A La dopant on a Hf site next to an Al dopant on a Hf site in ferroelectric orthorhombic hafnium oxide was studied in HSE (remark: shallow levels aren't counted), where its most negative stable charge state equals -2 e.
Si on Zr's site next to interstitial O in monoclinic ZrO2 (P21/c) was studied in HSE (remark: shallow levels aren't counted), where its most negative stable charge state equals -2 e.